{"compound": "CuSi2P3", "space_group": "Cc", "method": "r²SCAN", "vibrational free energy at 50 K [meV per atom]": 57, "vibrational free energy at 100 K [meV per atom]": 55, "vibrational free energy at 200 K [meV per atom]": 45, "vibrational free energy at 298 K [meV per atom]": 27, "vibrational free energy at 600 K [meV per atom]": -66, "vibrational free energy at 1000 K [meV per atom]": -246}
{"compound": "ZrSiO4", "space_group": "I41/amd", "method": "r²SCAN", "vibrational free energy at 50 K [meV per atom]": 89, "vibrational free energy at 100 K [meV per atom]": 88, "vibrational free energy at 200 K [meV per atom]": 83, "vibrational free energy at 298 K [meV per atom]": 71, "vibrational free energy at 600 K [meV per atom]": 4, "vibrational free energy at 1000 K [meV per atom]": -138}
{"compound": "BaYInO4", "space_group": "P21/c", "method": "r²SCAN", "vibrational free energy at 50 K [meV per atom]": 51, "vibrational free energy at 100 K [meV per atom]": 48, "vibrational free energy at 200 K [meV per atom]": 36, "vibrational free energy at 298 K [meV per atom]": 14, "vibrational free energy at 600 K [meV per atom]": -91, "vibrational free energy at 1000 K [meV per atom]": -288}
{"compound": "MgSiF6", "space_group": "R-3", "method": "r²SCAN", "vibrational free energy at 50 K [meV per atom]": 73, "vibrational free energy at 100 K [meV per atom]": 71, "vibrational free energy at 200 K [meV per atom]": 64, "vibrational free energy at 298 K [meV per atom]": 49, "vibrational free energy at 600 K [meV per atom]": -30, "vibrational free energy at 1000 K [meV per atom]": -190}
{"compound": "InGeSbO6", "space_group": "P42nm", "method": "r²SCAN", "vibrational free energy at 50 K [meV per atom]": 74, "vibrational free energy at 100 K [meV per atom]": 73, "vibrational free energy at 200 K [meV per atom]": 66, "vibrational free energy at 298 K [meV per atom]": 52, "vibrational free energy at 600 K [meV per atom]": -25, "vibrational free energy at 1000 K [meV per atom]": -182}
{"compound": "CdZnTe2", "space_group": "P3m1", "method": "r2SCAN+rVV10", "vibrational free energy at 50 K [meV per atom]": 19, "vibrational free energy at 100 K [meV per atom]": 12, "vibrational free energy at 200 K [meV per atom]": -17, "vibrational free energy at 298 K [meV per atom]": -58, "vibrational free energy at 600 K [meV per atom]": -227, "vibrational free energy at 1000 K [meV per atom]": -511}
{"compound": "Hf2ZrNi4As4", "space_group": "Pm", "method": "r²SCAN", "vibrational free energy at 50 K [meV per atom]": 32, "vibrational free energy at 100 K [meV per atom]": 28, "vibrational free energy at 200 K [meV per atom]": 11, "vibrational free energy at 298 K [meV per atom]": -18, "vibrational free energy at 600 K [meV per atom]": -148, "vibrational free energy at 1000 K [meV per atom]": -380}
{"compound": "Ca2ZnBiN", "space_group": "P4/mmm", "method": "r²SCAN", "vibrational free energy at 50 K [meV per atom]": 33, "vibrational free energy at 100 K [meV per atom]": 29, "vibrational free energy at 200 K [meV per atom]": 10, "vibrational free energy at 298 K [meV per atom]": -20, "vibrational free energy at 600 K [meV per atom]": -155, "vibrational free energy at 1000 K [meV per atom]": -392}